{"compound": "C10H10Na2O8S2", "space_group": "P2_1/c", "method": "r2SCAN+rVV10", "average electron effective mass [m_e]": 3.40}
{"compound": "C10H8Br2Cl2N2Pd", "space_group": "P-1", "method": "HISS+SOC", "remark": "doubtful", "average electron effective mass [m_e]": 2.15}
{"compound": "LiAg2UCl8", "space_group": "P2/m", "method": "r2SCAN+rVV10", "average electron effective mass [m_e]": 17.00}
{"compound": "Sn3SbO4F3", "space_group": "R3", "method": "PBEsol", "average electron effective mass [m_e]": 1.60}